Simulation summary

PBE predicts that NaH₂F₃ (space group No. 63) has a magnetic moment per formula unit of 0.00 μB.
r2SCAN gives Na₂SiP₂ (space group No. 72) a magnetic moment per formula unit of 0.00 μB.
r²SCAN+rVV10 gives Rb4Np3S10 (space group I4/mmm) a magnetic moment per formula unit of 5.00 μB.
r2SCAN gives Au2RuO6 (space group P21/m) a magnetic moment per formula unit of 0.00 μB.
r2SCAN predicts that La₂H₃Se (space group No. 164) has a magnetic moment per formula unit of 0.00 μB.
r2SCAN predicts that MgBi₂S₄ (space group No. 12) has a magnetic moment per formula unit of 0.00 μB.
PBEsol predicts that Ni₂V₂Ba₂As₃P (space group No. 5) (remark: another spin order may be lower) has a magnetic moment per formula unit of 1.99 μB.
r²SCAN+rVV10 predicts that Nb₄Ba₂O₇ (space group No. 139) has a magnetic moment per formula unit of 0.00 μB.
r2SCAN gives Ti₂Zr₃Sb₃Se (space group No. 193) a magnetic moment per formula unit of 0.00 μB.
HSE06 predicts that AgCoW₂Nb₄ (space group No. 166) (remark: another spin order may be lower) has a magnetic moment per formula unit of 1.48 μB.
rev-vdW-DF2 gives Y₃C₆Te₄ (space group No. 164) a magnetic moment per formula unit of 0.00 μB.
LDA gives L10 MnRh (space group P4/mmm) (remark: other calculations of this phase find no net moment) a magnetic moment per formula unit of 3.90 μB.
r2SCAN predicts that chalcopyrite copper gallium diselenide has a magnetic moment per formula unit of 0.00 μB.
r2SCAN gives WTi₃N₆ (space group No. 10) a magnetic moment per formula unit of 0.00 μB.
r²SCAN-L gives NiPt₂Co (space group No. 166) (remark: another spin order may be lower) a magnetic moment per formula unit of 3.20 μB.
LDA gives VTi₂S₂Se₄ (space group No. 156) (remark: another spin order may be lower) a magnetic moment per formula unit of 0.69 μB.
r2SCAN gives ZnCd₂AgF₈ (space group No. 2) a magnetic moment per formula unit of 0.00 μB.
r2SCAN predicts that MnV₃Zr₂ (space group No. 166) has a magnetic moment per formula unit of 1.71 μB.
r²SCAN+rVV10 gives Pd₃Co₅ (space group No. 160) (remark: another spin order may be lower) a magnetic moment per formula unit of 10.78 μB.
r²SCAN+rVV10 predicts that BiSnSr₄O (space group No. 63) has a magnetic moment per formula unit of 0.00 μB.
r2SCAN gives NiTi₅N (space group No. 11) a magnetic moment per formula unit of 0.00 μB.
TASK predicts that CuZrF6 (space group P21/c) (remark: another spin order may be lower) has a magnetic moment per formula unit of 1.00 μB.
r2SCAN gives TiHf₂Ge₂ (space group No. 127) a magnetic moment per formula unit of 0.00 μB.
rev-vdW-DF2 predicts that BiSb3Te6 (space group R3m) has a magnetic moment per formula unit of 0.00 μB.
r2SCAN predicts that NiMgH₃ (space group No. 221) has a magnetic moment per formula unit of 0.00 μB.
r2SCAN gives AuPt₉Pd₂ (space group No. 123) a magnetic moment per formula unit of 1.3 μB.
r2SCAN predicts that TiPuPbO₆ (space group No. 163) has a magnetic moment per formula unit of 2.00 μB.
r²SCAN+rVV10 predicts that RaLiCl₃ (space group No. 127) has a magnetic moment per formula unit of 0.00 μB.
HSE06 predicts that MnBiF₆ (space group No. 148) (remark: another spin order may be lower) has a magnetic moment per formula unit of 4.0 μB.
r²SCAN0 predicts that CaHfO₃ (calcium hafnate) (space group No. 161) has a magnetic moment per formula unit of 0.00 μB.
PBE gives MgCa₃ (space group No. 221) a magnetic moment per formula unit of 0.00 μB.
r2SCAN gives Ga₄Ir₄Ba₃ (space group No. 217) a magnetic moment per formula unit of 0.00 μB.